## CaLa6Te8 [Fm-3m, cubic]
r²SCAN+rVV10 results
DOS-weighted average of E − EF over occupied Te 5p states: -3.52 eV

## La4SnAs2S [P2/m, monoclinic]
r²SCAN+rVV10 results
DOS-weighted average of E − EF over occupied Sn 5p states: -0.95 eV
occupation n_4s per As atom: 1.5
DOS-weighted average of E − EF over occupied As 4s states: -10.05 eV
occupation n_4p per As atom: 3.8
DOS-weighted average of E − EF over occupied As 4p states: -2.12 eV
occupation n_3p per S atom: 4.7

## ordered Sn0.75Ge0.25Te [P4/mmm, tetragonal]
r²SCAN+rVV10 results
DOS-weighted average of E − EF over occupied Ge 4p states: -3.95 eV
occupation n_5s per Te atom: 1.8
DOS-weighted average of E − EF over occupied Te 5s states: -11.86 eV
occupation n_5p per Te atom: 4.3
DOS-weighted average of E − EF over occupied Te 5p states: -3.40 eV

## SnTeSe [Pnma, orthorhombic]
r²SCAN+rVV10 results
DOS-weighted average of E − EF over occupied Te 5p states: -3.07 eV
occupation n_4p per Se atom: 4.5
DOS-weighted average of E − EF over occupied Se 4p states: -3.28 eV